Calculations on V6Mo5Sb (Immm, no. 71) with DFT-r2SCAN yield a C_abs/V of a small sphere in water (400–700 nm) of 8.8 μm²/μm³ and a C_abs/V of a small sphere in water (700–1350 nm) of 3.2 μm²/μm³.